DFT results

When orthorhombic Co4Ca2B4ON in Cmmm (uniaxial strain ∥ [100]: +2.4%) is calculated with LDA, the electronic DOS in a window of about ±0.4 eV centered on the Fermi energy is 0.558 states/eV per atom. We ran LDA on SrCo2Al9 in P6/mmm and found that its electronic DOS in a window of about ±0.4 eV centered on the Fermi energy is 0.204 states/eV per atom. When Pb substituting for Mo in A15 Mo3Al in Pm-3n (1 in 24) is calculated with HSE06, the electronic DOS in a window of about ±0.4 eV centered on the Fermi energy is 0.407 states/eV per atom. When Ti6C3N2 in C2/m (-3% biaxial strain in the (010) plane) is calculated with TPSS, the electronic DOS in a window of about ±0.4 eV centered on the Fermi energy is 0.341 states/eV per atom. We ran r2SCAN+rVV10 on CsVTe2 in C2/c and found that its electronic DOS in a window of about ±0.4 eV centered on the Fermi energy is 0.439 states/eV per atom, its spin polarization near the Fermi level is 99.06 % and its highest spin moment of any atom is 2.096 Bohr magnetons. When tetragonal SnAgPt6 in P4/mmm is calculated with HSE03, the electronic DOS in a window of about ±0.4 eV centered on the Fermi energy is 0.721 states/eV per atom. We ran r2SCAN+rVV10 on hexagonal ZrHfCS in P-6m2 and found that its electronic DOS in a window of about ±0.4 eV centered on the Fermi energy is 0.215 states/eV per atom. We ran SOGGA on orthorhombic Cu12AlTi3 in Fmm2 and found that its electronic DOS in a window of about ±0.4 eV centered on the Fermi energy is 0.504 states/eV per atom. When monoclinic Al3In2Sc2As7 in Cm is calculated with TASK, the electronic DOS in a window of about ±0.4 eV centered on the Fermi energy is 0.231 states/eV per atom. We ran r²SCAN on Mo at the Si position (Mo_Si) (12-fold site) in C49 TiSi2 (x_Mo = 5%) and found that its electronic DOS in a window of about ±0.4 eV centered on the Fermi energy is 0.354 states/eV per atom. We ran PBEsol on cubic NiSe2 in Pa-3 and found that its electronic DOS in a window of about ±0.4 eV centered on the Fermi energy is 0.599 states/eV per atom, its polycrystalline shear modulus in the Voigt-Reuss-Hill approximation is 49.01 GPa, its isotropic Young's modulus in the Voigt–Reuss–Hill (VRH) scheme is 128.0 GPa, its stiffness matrix element C11 is 181.2 GPa, its stiffness matrix element C12 is 74.49 GPa and its stiffness matrix element C44 is 46.31 GPa. When the neutral B vacancy (V_B) (site 3 of 3) in orthorhombic FeHfB4 in Cmmm (calculated in a cell of 24 atoms) is calculated with HSE06, the electronic DOS in a window of about ±0.4 eV centered on the Fermi energy is 0.182 states/eV per atom. When rhombohedral CuNi5Sb2 in R3m (ordered, space group R3m, 75% unlike pairs) is calculated with HSE06, the electronic DOS in a window of about ±0.4 eV centered on the Fermi energy is 0.421 states/eV per atom. We ran MS0 on tetragonal ordered TiFeNiGa0.5Al0.5 in P-4m2 and found that its electronic DOS in a window of about ±0.4 eV centered on the Fermi energy is 0.387 states/eV per atom, its spin polarization near the Fermi level is 76.17 % and its highest spin moment of any atom is 1.009 Bohr magnetons. When a neutral Zn vacancy (next to 2 Ni and 7 Zn) in NiZn6 in Cmcm (28-atom cell) is calculated with HSE06, the electronic DOS in a window of about ±0.4 eV centered on the Fermi energy is 0.244 states/eV per atom. We ran r²SCAN on orthorhombic Pt4Zr2HfGe4 in Immm (cell parameters taken from HfZr2Ni4Ge4) and found that its electronic DOS in a window of about ±0.4 eV centered on the Fermi energy is 0.247 states/eV per atom, its polycrystalline shear modulus in the Voigt-Reuss-Hill approximation is 111.4 GPa, its isotropic Young's modulus in the Voigt–Reuss–Hill (VRH) scheme is 300.9 GPa, its Poisson's ratio (Voigt–Reuss–Hill average) is 0.351, its polycrystalline P-wave velocity is 5.777 km s⁻¹ and its transverse sound velocity vt of the polycrystalline aggregate is 2.770 km s⁻¹.